Calculated properties

r2SCAN run on Li₂IrTeSe₅ (P2₁/m, no. 11) finished: total magnetic moment per atom = 0.0 μB/atom
HSE06 with r²SCAN's spin-orbit shift run on SnSe₂/GaS bilayer finished: calculated bandgap of GaS = 3.30 eV, calculated bandgap of SnSe₂ = 1.45 eV
rVV10 run on NbVMo2Se8 (Pmm2) finished: bulk elastic modulus = 47 GPa
r2SCAN run on Ra₂VNbO₆ (Fm-3m, no. 225), neutral Ra monovacancy (v_Ra), 30-atom cell, from the pure elements (remark: not the ground state) finished: energy of formation = 5.4 eV